Crystal & Space group & experiment & Theory & Result \\
\hline
orthorhombic Cr$_{2}$NiB$_{2}$ & Immm, No. 71 & - & HSE06 & electronic part of the relative permittivity (ε$_{el}$) 29.5; RI 5.43; double refraction 0.944; normal-incidence reflectivity from ε$_{∞}$ 0.475; electronic polarizability 9.81 Å³ per formula unit \\
orthorhombic HgZnTe$_{2}$ & Pmn2$_{1}$, No. 31 & - & r²SCAN and r²SCAN+rVV10 & electronic part of the relative permittivity (ε$_{el}$) 9.89; lattice contribution to the static dielectric constant 4.61; RI 3.15; double refraction 0.092; normal-incidence reflectivity from ε$_{∞}$ 0.268; electronic polarizability 22.3 Å³ per formula unit \\
CoMnSe2 & P-4m2 & - & r²SCAN+U+rVV10 and HSE06 & electronic part of the relative permittivity (ε$_{el}$) 6.53; lattice contribution to the static dielectric constant 2.92; RI 2.56; double refraction 0.487; normal-incidence reflectivity from ε$_{∞}$ 0.191; electronic polarizability 14.2 Å³ per formula unit \\
monoclinic AgNiF$_{5}$ & C2/c, No. 15 & - & r²SCAN+U and HSE06 & electronic part of the relative permittivity (ε$_{el}$) 4.32; lattice contribution to the static dielectric constant 1.70; RI 2.08; double refraction 0.969; normal-incidence reflectivity from ε$_{∞}$ 0.123; electronic polarizability 11.6 Å³ per formula unit \\
monoclinic C$_{5}$H$_{11}$MnNO$_{6}$ & Cc, No. 9 & - & HSE06 & electronic part of the relative permittivity (ε$_{el}$) 2.34; RI 1.53; double refraction 0.048; normal-incidence reflectivity from ε$_{∞}$ 0.044; electronic polarizability 16.3 Å³ per formula unit \\
CaLu2O4 & Pnma & - & HSE06 & electronic part of the relative permittivity (ε$_{el}$) 3.76; RI 1.94; double refraction 0.053; normal-incidence reflectivity from ε$_{∞}$ 0.102; electronic polarizability 10.5 Å³ per formula unit \\
SrCaZnP2 & Cmc21 & - & HSE06 & electronic part of the relative permittivity (ε$_{el}$) 7.90; RI 2.81; double refraction 0.058; normal-incidence reflectivity from ε$_{∞}$ 0.226; electronic polarizability 19.4 Å³ per formula unit \\
rhombohedral La$_{2}$TeF$_{4}$ & R-3m, No. 166 & - & r2SCAN & electronic part of the relative permittivity (ε$_{el}$) 4.65; lattice contribution to the static dielectric constant 11.4; RI 2.16; double refraction 0.135; normal-incidence reflectivity from ε$_{∞}$ 0.134; electronic polarizability 16.6 Å³ per formula unit \\
hexagonal ErAl$_{3}$C$_{3}$ & P6$_{3}$/mmc, No. 194 & - & r2SCAN & electronic part of the relative permittivity (ε$_{el}$) 9.95; RI 3.15; double refraction 0.126; normal-incidence reflectivity from ε$_{∞}$ 0.269; electronic polarizability 15.4 Å³ per formula unit; highest polar longitudinal optical phonon frequency 850 cm-1 \\
monoclinic Gd$_{2}$Si$_{4}$CN$_{6}$ & P2$_{1}$/c, No. 14 & - & HSE06 & electronic part of the relative permittivity (ε$_{el}$) 5.19; RI 2.28; double refraction 0.041; normal-incidence reflectivity from ε$_{∞}$ 0.152; electronic polarizability 21.4 Å³ per formula unit \\
orthorhombic CdBeS$_{2}$ & Pna2$_{1}$, No. 33 & - & r2SCAN & electronic part of the relative permittivity (ε$_{el}$) 5.31; lowest optical phonon frequency ω$_{opt}$(Γ) 60 cm-1; max. Gamma-point phonon frequency (incl. LO/TO splitting) 589 cm-1; average frequency of the IR-active modes 212 cm-1 \\
triclinic FeV$_{3}$O$_{8}$ & P1, No. 1 & - & HSE06, on the structure from r²SCAN+U & electronic part of the relative permittivity (ε$_{el}$) 6.99 \\
trigonal Ca$_{4}$Nb$_{2}$O$_{9}$ & P-3c1, No. 165 & - & r2SCAN & electronic part of the relative permittivity (ε$_{el}$) 3.80; lowest optical phonon frequency ω$_{opt}$(Γ) 75 cm-1; max. Gamma-point phonon frequency (incl. LO/TO splitting) 763 cm-1 \\
In2O(PO4) & P-1 & - & r2SCAN & electronic part of the relative permittivity (ε$_{el}$) 3.96; lattice contribution to the static dielectric constant 8.20; RI 1.99; double refraction 0.224; normal-incidence reflectivity from ε$_{∞}$ 0.110; electronic polarizability 11.9 Å³ per formula unit \\
triclinic BaCaLaSbO$_{6}$ & P-1, No. 2 & - & HSE06 & electronic part of the relative permittivity (ε$_{el}$) 3.72; RI 1.93; double refraction 0.026; normal-incidence reflectivity from ε$_{∞}$ 0.101; electronic polarizability 17.3 Å³ per formula unit \\
β-GeS2 & P21/c & GeS2 (amorphous): refractive index 2.1635 (at 532 nm) & HSE06 & electronic part of the relative permittivity (ε$_{el}$) 4.42; RI 2.10; double refraction 0.302; normal-incidence reflectivity from ε$_{∞}$ 0.126; electronic polarizability 9.86 Å³ per formula unit \\